{"formula": "Ti₃Cu₈", "sg": "C2/m", "xc": "DFT-PBEsol", "remark": "another spin order may be lower", "total magnetic moment per formula unit [μB]": 0.60}
{"formula": "Ga₂FeTe₄", "sg": "P4̄2m", "xc": "DFT-PBE", "remark": "not the ground state", "total magnetic moment [μB/formula unit]": 3.87}
{"formula": "silicon nitride imide", "sg": "Cmc2₁", "xc": "r2SCAN+rVV10", "magnetic moment per formula unit [μB]": 0.00}
{"formula": "iron palladium", "sg": "Pm3̄m", "xc": "revTPSS", "remark": "not the ground state", "magnetic moment per formula unit [μB]": 3.42}